Computed values

r2SCAN meta-GGA run on Cu₂NiAl (#59) finished: volume of the conventional unit cell (8 atoms) = 93.04 Å³, volume per atom = 11.63 Å³
MACE-MPA-0 (machine-learned potential) run on ordered Sn₀.₃₇₅Ge₀.₆₂₅ (#156) finished: unit-cell volume (8 atoms) = 221.8 Å³
r2SCAN meta-GGA run on Pt9In2Bi (P4/mmm) finished: volume of the conventional unit cell (Z = 1) = 199.4 Å³
rev-vdW-DF2 run on TiPtSe2Te2 (Cm) finished: cell volume V (12 atoms) = 285.2 Å³, volume per atom = 23.76 Å³
DFT (PBE) run on Hf3ZrO8 (P-43m) finished: unit cell volume (12 atoms) = 133.3 Å³
DFT (PBE) run on AuSn₃ (#221) finished: unit cell volume (Z = 1) = 99.85 Å³, volume per atom = 24.96 Å³
HSE06 hybrid DFT run on zirconium orthogermanate (#88) finished: conventional cell volume (24 atoms) = 249.5 Å³
r2SCAN meta-GGA run on Y₃GaS₆ (#36) finished: cell volume V (40 atoms) = 916.8 Å³
r2SCAN meta-GGA run on YZrNO2 (I212121) finished: cell volume (20 atoms) = 266.8 Å³
PBEsol+D3 run on Sr₄AsBiO (#107) finished: cell volume = 400.6 Å³, number of atoms in the cell = 14
PET-OMat-S (machine-learned potential) run on InAlPAs (#160) finished: unit cell volume (hexagonal axes, 12 atoms) = 298.9 Å³, volume per atom = 24.91 Å³
DFT (PBEsol) run on BeZn₃S₂Se₂ (#38) finished: unit cell volume = 309.9 Å³, number of atoms in the cell = 16, volume per atom = 19.37 Å³
r2SCAN meta-GGA run on Zr₆MnRu₃Al₂O₂ (#44) finished: volume of the unit cell (Z = 4) = 878.6 Å³
r2SCAN meta-GGA run on Y5B (Cmcm) finished: unit cell volume = 1367 Å³, number of formula units Z = 8
DFT (PBE) run on DyCo12Ga (Fm-3c) finished: volume of the conventional unit cell = 1413 Å³, number of atoms in the cell = 112
r2SCAN meta-GGA run on KNa₅Nb₂O₈ (#6) finished: conventional cell volume (16 atoms) = 264.3 Å³, volume per atom = 16.52 Å³
HSE06 hybrid DFT run on Zr2TiCo3Cu6 (Fmmm) finished: conventional cell volume = 624.7 Å³, number of atoms in the cell = 48
r²SCAN+D3 run on filled skutterudite LaFe₄Sb₁₂ finished: volume of the conventional unit cell = 755.5 Å³, number of formula units Z = 2, volume per atom = 22.22 Å³
MACE-MPA-0 (machine-learned potential) run on Sc₂Ta₂GaAs (#22) finished: volume of the unit cell (24 atoms) = 430.6 Å³, volume per atom = 17.94 Å³
r2SCAN meta-GGA run on CsRbCd2Bi2 (P4mm) finished: volume of the unit cell = 228.5 Å³, number of formula units Z = 1
SevenNet-l3i5 (machine-learned potential) run on ZnTe (I4/m) finished: conventional cell volume (Z = 8) = 572.3 Å³
DFT (PBE) run on Co3RuSi8 (Pm-3m) finished: unit cell volume (Z = 1) = 161.1 Å³, volume per atom = 13.42 Å³
r²SCAN+D3(BJ) run on La3ScI4Br4 (Cm) finished: unit cell volume = 869.1 Å³, number of formula units Z = 2
r2SCAN meta-GGA run on SbBO₄ (#141) finished: unit cell volume (Z = 4) = 215.5 Å³, volume per atom = 8.980 Å³
PET-MAD-S 1.6 (machine-learned potential) run on PdAl₂ (#225) finished: cell volume = 207.1 Å³, number of formula units Z = 4
r2SCAN meta-GGA run on HgGa₄P₄Se (#160) finished: unit-cell volume (hexagonal axes, Z = 3) = 651.3 Å³
PET-OMat-S (machine-learned potential) run on ZrNbAg₁₂Sb₂ (#139) finished: unit-cell volume = 619.8 Å³, number of atoms in the cell = 32, volume per atom = 19.37 Å³
r2SCAN meta-GGA run on V₆PtZn (#200) finished: unit cell volume (Z = 1) = 108.9 Å³
rSCAN run on rock-salt lithium fluoride finished: cell volume = 64.72 Å³, number of formula units Z = 4
r²SCAN+rVV10 run on ZrSCl₆ (#2) finished: unit cell volume (Z = 2) = 443.0 Å³
r²SCAN+U run on BaLaCo₂O₅ (#51) finished: cell volume = 244.6 Å³, number of atoms in the cell = 18
Stillinger-Weber (force field) run on CdZnTe₂ (#26) finished: cell volume = 248.5 Å³, number of formula units Z = 2